Computed values

[r2SCAN+SOC] Nb3WB4 (space group Cm): cell volume V (Z = 2) = 177.5 Å³